Computed values

We ran HSE06 with spin–orbit coupling on conduction electrons in SbTeSe in C2/m, no. 12 and found that its maximum power factor per unit relaxation time (PF/τ) for Seebeck magnitudes ≥ 100 μV/K at room temperature is 4.1 ×10¹⁰ W/(m K² s) and its maximum power factor per unit relaxation time (PF/τ) for Seebeck magnitudes ≥ 100 μV/K at 600 K is 35 ×10¹⁰ W/(m K² s). We ran HSE06 with spin–orbit coupling on hole transport in Zn2NI in Pnma, no. 62 and found that its maximum S²σ/τ at room temperature is 18 ×10¹⁰ W/(m K² s), its maximum S²σ/τ at 600 K is 28 ×10¹⁰ W/(m K² s) and its maximum S²σ/τ at 900 K is 30 ×10¹⁰ W/(m K² s). We ran HSE06 with spin–orbit coupling on conduction electrons in half-Heusler LiAlGe and found that its maximum S²σ/τ at room temperature is 7.5 ×10¹⁰ W/(m K² s), its maximum S²σ/τ at 600 K is 20 ×10¹⁰ W/(m K² s) and its maximum S²σ/τ at 900 K is 37 ×10¹⁰ W/(m K² s). We ran HSE06 with spin–orbit coupling on hole transport in Heusler Ru2NbAl and found that its maximum S²σ/τ at room temperature is 12 ×10¹⁰ W/(m K² s), its maximum S²σ/τ at 600 K is 41 ×10¹⁰ W/(m K² s) and its maximum S²σ/τ at 900 K is 81 ×10¹⁰ W/(m K² s).